r2SCAN predicts that the (110) CuIn5S8 surface (space group F-43m) (terminated by a half-occupied layer of In2S4, with CuIn3S4 beneath) has an outward relaxation of surface In atoms relative to the slab center of -0.39 Å. r2SCAN predicts that the (110) surface of NiRhAs (space group P4/nmm) (no spin) has a surface energy of 1.46 J/m2. r2SCAN+rVV10 predicts that RbSr2PuBr8 (space group P2/m) has a magnitude of the Pu spin magnetic moment with spin-orbit coupling of 4.65 Bohr magnetons and a net spin moment μ_S from a spin-orbit calculation of 4.86 μB per formula unit. r2SCAN predicts that Lu5Ru2O12 (space group C2/m) has a V/N of 12.3 Å^3/atom. r2SCAN predicts that an isolated Mn solute atom in Nb4Ni2N (space group Fd-3m) (remark: it replaces Ni) has a ΔH_sol at saturation of -0.03 eV, a relaxation volume ΔV_rel of 2.7 Å³ per solute atom and an impurity magnetic moment of 3.2 Bohr magnetons. r2SCAN gives Nb11Co4Ir9 (space group Cmmm) a N_4d(E_F) of Nb in states/(eV·Nb atom) of 0.47, a N_3d(E_F) of Co in states/(eV·Co atom) of 0.45 and a N_5d(E_F) of Ir in states/(eV·Ir atom) of 0.28. HSE06+D3 predicts that an atomically thin sheet of Hf2Zr3Se10 (space group C2/m) (2 layers thick) has a mean nearest-neighbour distance of 2.670 Å, a thickness excluding van der Waals radii of 9.486 Å and a mean spacing of neighbouring layers of 6.334 Å. LDA gives YGaN2 (space group P-4m2) a V/N of 14.1 Å^3/atom. SG4 gives CdHg4S3Te2 (space group Cm) a highest Gamma-point phonon wavenumber of the calculated cell of 274.7 cm^-1. r2SCAN gives Ti4AgC3 (space group P63/mmc) a reflectance (λ = 450 nm) of 45 %, a reflectance (λ = 550 nm) of 46 %, a reflectance (λ = 633 nm) of 49 % and a reflectance (λ = 650 nm) of 50 %. r2SCAN gives Ba3Pd7Ag2 (space group R-3m) a N(E_F) of 0.20 per eV per atom. r2SCAN predicts that Ti6InC (space group R-3) has a formation enthalpy of -0.32 eV atom⁻¹. MACE-MPA-0 (machine-learned potential) gives the (100) Mg6AgAl surface (space group I4/mmm) (8.9 Å slab) a surface energy of 0.70 J/m2. r2SCAN+U+rVV10 predicts that FeSb(PO4)2 (space group P21/m) has a largest sphere-integrated spin magnetic moment of 3.93 Bohr magnetons. r2SCAN predicts that Ti2CO (space group Fd-3m) has a V/N of 10.0 Å^3/atom. r2SCAN+rVV10 gives Sn6P2Se3S (space group C2/m) a bulk modulus of 64 GPa.